| compound | Sommerfeld coefficient [mJ/(mol K²)], experimental |
|---|---|
| CePd2Si2 (approximate, as T approaches 0 K, antiferromagnetic state) | 250 |
| Na | 1.37 |
| UGe3 (Pm-3m, AuCu3 type) | 20.4 |
| V3Ga (Pm-3n, A15) | 96 |
| LiC12 | 5.27 |
| C (P63/mmc, graphite, natural crystal, measured down to 0.4 K) | 0.0138 |
| Cd2Re2O7 (α-pyrochlore) | 30.2 |
| NbNi2Sn (Heusler) | 4 |
| NbC0.83 (ordered Nb6C5, ordered) | 2.82 |
| Ta | 6 |
| Sn (white tin) | 1.8 |
| CeIn3 (Pm-3m, AuCu3 type, at low temperatures) | 130 |